DFT results

Al4Ga2N3As3 (#156) / PET-OMat-S (machine-learned potential) / formation energy per atom: -0.39 eV atom⁻¹
Mg3BeS4 (#121) / PBEsol / lowest zone-center optical phonon frequency (negative if imaginary): 127.7 cm⁻¹
ZnSnP2 (110) (I-42d)/AlInAs2 (100) (P-4m2) [zincblende (110)] interface / r2SCAN+rVV10 with dielectric-dependent hybrid r2SCAN band edges (remark: not checked against measurements) / hole barrier from ZnSnP2 into AlInAs2: -0.11 eV / electron barrier from AlInAs2 into ZnSnP2: 0.08 eV
ZnCuAg2F6 (#14) / r2SCAN / energy above the convex hull: 8 meV per atom / cohesive energy Ec: 3.43 eV atom⁻¹ / ρ_calc: 6.12 g/cc
PaLuO4 (#123) / HSE06 / ΔE vs. competing phases: -119 meV per atom
cotunnite-type CaH2 (#62), (100) surface plane, H-terminated, with H and Ca beneath / r2SCAN / outward relaxation of surface H atoms relative to the slab center: -0.28 angstrom
AuAg6Sb (#123) / r2SCAN / imaginary part of the interband dielectric function at 0.5 eV: 77 / imaginary part of the interband dielectric function at 0.75 eV: 57 / imaginary part of the interband dielectric function at 1 eV: 47 / imaginary part of the interband dielectric function at 1.25 eV: 27 / imaginary part of the interband dielectric function at 1.5 eV: 19 / imaginary part of the interband dielectric function at 2 eV: 12
La2NiAu3Al4 (P-4m2) / r2SCAN / unscreened Drude plasma frequency ħω_p: 4.25 eV / unscreened plasma energy (minimum over polarisation directions): 2.85 eV / energy of the lowest plasmon mode: 12.80 eV / plasmonic figure of merit −ε′/ε″ at 633 nm: 0.19 / solar absorptance at zero transmittance: 40 % / T_lum (film thickness 10 nm): 31 %
Ni2Ge3O8 (C2/m), at 300 K / r2SCAN+U / phononic part of the thermal conductivity: 19 W m⁻¹ K⁻¹ / κL (isotopically pure): 19 W m⁻¹ K⁻¹ / phonon thermal conductivity κph in grains of size 100 nm: 9.2 W m⁻¹ K⁻¹ / phonon thermal diffusivity Dph: 6.4 mm²/s / heat capacity at constant volume (Cv): 2.90 MJ/(m³ K) / anharmonic phonon linewidth as a percentage of phonon frequency (weighted by heat capacity): 1.4
CoMoNb (#156) / PBEsol / formation energy per atom: 0.28 eV atom⁻¹
AlInP2 (112) (P-4m2) [zincblende (110)]/AgInS2 (110) (I-42d) interface, lattice match 2 / r2SCAN+rVV10 (remark: not checked against measurements) / hole barrier from AlInP2 into AgInS2: 0.07 eV / electron barrier from AgInS2 into AlInP2: 1.08 eV
Rh2Re (#71) / PET-OMat-S (machine-learned potential) / bulk modulus K: 285 GPa
Si2N2O (#36), phosphorus–hydrogen defect pair (P_Si–H_i) / HSE06 (remark: P_Si–H_i(+2) is lower with its parts further apart) / spin magnetic moment in the +2 charge state: 0 μB
Fe4Y3B4C3 (#139) / r2SCAN / partial DOS of Y 4d states at EF per eV and Y atom: 0.16 / partial DOS of Fe 3d states at EF per eV and Fe atom: 0.57 / partial DOS of B 2p states at EF per eV and B atom: 0.12 / partial DOS of C 2p states at EF per eV and C atom: 0.14
Y3AuO6 (P-1), holes / HSE06 + SOC / max. power factor/τ (T = 300 K): 12 ×10¹⁰ W/(m K² s) / max. power factor/τ (T = 600 K): 23 ×10¹⁰ W/(m K² s) / max. power factor/τ (T = 900 K): 25 ×10¹⁰ W/(m K² s)
PtCs2C6N6 (#162) / sX-LDA / theoretical lowest direct bandgap: 6.896 eV
IrAlLaO6 (#163), temp. 600 K / r2SCAN / cutoff frequency for 50% of the phonon heat transport: 63 cm⁻¹ / cutoff frequency for 90% of the phonon heat transport: 205 cm⁻¹
NASICON-type RbSn2P3O12, tin vacancy defect, Wyckoff 6c, x = 0, y = 0, z = 0.34, in the chemical potential limit that most favors the defect / r2SCAN with HSE06 band edges / energy of defect formation with the Fermi level at the gap centre: 7.73 eV
ZnFe2Si (#123) / WC / density of states N(E) averaged over approximately EF ± 0.2 eV: 0.894 states/eV per atom / average band velocity magnitude at EF: 2.831 10⁵ m/s / near-EF spin polarization: -65.88 % / maximum local spin moment: 0.696 μB
Mo10K3O30 (#12) / BLYP / formation energy per atom: -2.16 eV atom⁻¹
RhLa2Te (#166) / r2SCAN+rVV10 / main component Vzz of the EFG tensor at Te: 6.57 ×10²¹ V/m² / quadrupole asymmetry parameter for tellurium: 0.00
YBa5S6 (#12) / r2SCAN+rVV10 / shear modulus: 30.3 GPa / modulus of elasticity: 76.3 GPa / negative ratio of transverse to axial strain: 0.26 / ρ_calc: 4.46 g/cc / bulk modulus B: 52.7 GPa / universal anisotropy index A^U: 1.0
ZnNiCoF6 (P-31c) / r2SCAN+U / shear modulus: 43.5 GPa / modulus of elasticity: 116 GPa / negative ratio of transverse to axial strain: 0.33 / ρ_calc: 4.90 g/cc / bulk modulus B: 111 GPa / universal anisotropy index A^U: 0.54
NpIn2RbI6 (#146) / r2SCAN+rVV10 shifted to the HSE06 gap / optical absorption edge at 1 μm⁻¹ (direct transitions only): 3.30 eV / theoretical offset of the absorption onset above the band gap: 0.49 eV / optical absorption edge at 10 μm⁻¹ (direct transitions only): 4.06 eV / α at 589 nm (direct transitions only): 0.00 per μm / theoretical maximum power conversion efficiency of a 0.5 μm thick solar cell from direct absorption: 1.8 %